Simulation summary

Formula & Symmetry & Case & Functional & Intrinsic resistivity at 300 K [μΩ·cm] & expt. \\
\hline
potassium metal (K) & Im-3m & biaxially strained by -0.8% in the (110) plane & DFT-r2SCAN & 3 & unstrained K (Im-3m): resistivity 6.1 μΩ cm (273 K, bulk metal) \\